Q: What does PET-OMat-S (machine-learned potential) give for AgAlSe4Zn2 (Pm, No. 6)?
A: The formation enthalpy is -0.62 eV per atom.

Task: estimate the SOGGA result for InN2Zn7 (P4/mmm, No. 123) (remark: doubtful: it includes the strain energy of another functional's geometry).
Answer: formation enthalpy 0.24 eV per atom

Task: estimate the HSE06+D3(BJ) result for C8H5ClP4 (P-1, No. 2) (remark: doubtful: it includes the strain energy of another functional's geometry).
Answer: formation enthalpy 0.24 eV per atom

Task: estimate the r2SCAN meta-GGA result for Sr7Al4O12Te (P4/mmm).
Answer: formation enthalpy -3.07 eV per atom